Calculated properties

r²SCAN+U shifted to the HSE06 gap gives cerium iron fluoride (CeFeF6) in Fm-3m a direct absorption at 589 nm of 0.00 per μm and an efficiency of an ideal solar cell 0.5 μm thick by direct absorption of 0.0 %.
r²SCAN shifted to the HSE06 gap gives half-Heusler HfPdSn in F-43m a direct absorption at 589 nm of 47 per μm and an efficiency of an ideal solar cell 0.5 μm thick by direct absorption of 5.3 %.
r²SCAN+U shifted to the HSE06 gap predicts that La2U2O7 in Fd-3m has a direct absorption at 589 nm of 5.7 per μm and an efficiency of an ideal solar cell 0.5 μm thick by direct absorption of 25.1 %.
r²SCAN shifted to the HSE06 gap predicts that gallium aluminum phosphide (GaAl3P4) in P-43m has a direct absorption at 589 nm of 0.00 per μm and an efficiency of an ideal solar cell 0.5 μm thick by direct absorption of 8.3 %.
r²SCAN+rVV10 shifted to the HSE06 gap predicts that barium polonide in Fm-3m has a direct absorption at 589 nm of 0.00 per μm and an efficiency of an ideal solar cell 0.5 μm thick by direct absorption of 9.1 %.
r²SCAN+rVV10 shifted to the HSE06 gap predicts that zinc rhodium telluride (ZnRh2Te4) in Fd-3m has a direct absorption at 589 nm of 43 per μm and an efficiency of an ideal solar cell 0.5 μm thick by direct absorption of 7.5 %.
r²SCAN+rVV10 shifted to the HSE06 gap gives silver vanadium sulfide (Ag3VS4) in P-43m a direct absorption at 589 nm of 0.11 per μm and an efficiency of an ideal solar cell 0.5 μm thick by direct absorption of 15.7 %.
r²SCAN+rVV10 shifted to the HSE06 gap predicts that lead diselenide in Pa-3 has a direct absorption at 589 nm of 18 per μm and an efficiency of an ideal solar cell 0.5 μm thick by direct absorption of 22.2 %.